Calculated properties

Crystal	Symmetry	Functional	Result
ZrAlScSe$_5$	P2$_1$/m	r2SCAN+rVV10	cell volume V 1228 Å³; number of atoms in the cell 48; volume per atom 25.59 Å³
Ca2AgAuP2	C2/m	DFT-LDA	unit cell volume (24 atoms) 473.3 Å³; volume per atom 19.72 Å³
Al$_2$In$_3$PAs$_4$	R3m	GGA-PBE	cell volume (hexagonal axes, 30 atoms) 793.7 Å³
ilmenite-type ZnGeO3	R-3	HSE	unit-cell volume (hexagonal axes, Z = 6) 296.4 Å³
Cu$_5$Fe$_4$	I4/mmm	MACE-MPA-0 (machine-learned potential)	unit cell volume (Z = 2) 217.1 Å³; volume per atom 12.06 Å³
CuK$_2$P$_2$O$_7$	Pnma	r2SCAN+U	cell volume V 714.7 Å³; number of formula units Z 4
ordered Sc$_{0.75}$Ga$_{0.25}$N	C2/m	GGA-PBEsol	unit cell volume (32 atoms) 345.1 Å³
ZnMgSSe	P$\bar{4}$m2	r²SCAN	conventional cell volume (8 atoms) 181.9 Å³
Al$_2$GaBP$_4$	P3m1	GGA-PBEsol	unit cell volume 144.9 Å³; number of atoms in the cell 8
Ni$_3$Pd	I4/mmm	EAM (force field)	conventional cell volume (Z = 4) 192.3 Å³
GdRu2	P63/mmc	r²SCAN	cell volume V 214.8 Å³; number of formula units Z 4; volume per atom 17.90 Å³
Ga$_2$NbMg	P4/mmm	SOGGA	conventional cell volume 64.27 Å³; number of formula units Z 1